{"formula": "tetragonal Ca₂P", "sg": "#141", "xc": "DFT (PBEsol)", "ρλ product along [001] [10⁻¹⁶ Ω m²]": 33.05}
{"formula": "tetragonal YAlSi", "sg": "#129", "xc": "DFT (r2SCAN)", "ρλ product along [001] [10⁻¹⁶ Ω m²]": 16.23}
{"formula": "Zr2Mo3Al", "sg": "R-3m", "xc": "DFT (PBEsol)", "ρλ product along [001] [10⁻¹⁶ Ω m²]": 16.90, "ν_H": 0.335, "isotropic aggregate V_P [km/s]": 5.798, "transverse acoustic velocity v_T in polycrystalline form [km/s]": 2.888, "Debye characteristic temperature from elastic data [K]": 371.6}